At the LAK level, cubic MgYPdAg (F-43m) shows a volume of the unit cell of 339.5 Å³ and a number of atoms in the cell of 16.